Simulation summary

When InGa3P4 [P3m1] (-3% biaxial strain in the (10-10) plane, other dimensions held) is calculated with HSEsol, the calculated smallest valence-to-conduction band gap at the same k-point is 1.511 eV.